Simulation summary

tetragonal AlZnTiZr (P4mm) by DFT-r2SCAN => formation energy per atom -0.34 eV/atom
monoclinic Ga$_{4}$Cu$_{2}$La$_{3}$ (C2/m) by r²SCAN+SOC (remark: doubtful: it includes the strain energy of another functional's geometry) => formation energy per atom -0.59 eV/atom
stannite-type InZn$_{2}$CuS$_{4}$ by DFT-r2SCAN => formation energy per atom -0.81 eV/atom
tetragonal magnesium fluoride by DFT (LDA) (remark: doubtful: it includes the strain energy of another functional's geometry) => formation energy per atom -3.82 eV/atom; vs observed: formation enthalpy = -1120 kJ/mol (298 K)
monoclinic ZrAt$_{2}$ (P2$_{1}$/m) by r²SCAN+rVV10 => formation energy per atom -0.76 eV/atom
rhombohedral MnTl$_{3}$K$_{3}$O$_{8}$ (R-3m) by DFT-r2SCAN => formation energy per atom -1.33 eV/atom
cubic thallium hexachloroplatinate (Fm-3m) by r²SCAN+rVV10 => formation energy per atom -1.04 eV/atom
rhombohedral Re$_{2}$MnBa$_{4}$O$_{12}$ (R-3m) by DFT-r2SCAN => formation energy per atom -2.56 eV/atom
orthorhombic GaAg$_{2}$SbS$_{4}$ (Pmn2$_{1}$) by DFT-r2SCAN => formation energy per atom -0.39 eV/atom
orthorhombic PtK$_{2}$S$_{2}$ (Immm) by MACE-MPA-0+D3(BJ) (machine-learned potential) => formation energy per atom -1.04 eV/atom
α-tungsten hexachloride by r²SCAN+rVV10 => formation energy per atom -1.12 eV/atom; vs observed: formation enthalpy = -602.5 kJ/mol, or -0.8921 eV/atom (298 K)
triclinic Zr$_{7}$Hf$_{2}$C$_{6}$ (P1) by DFT-r2SCAN => formation energy per atom -0.91 eV/atom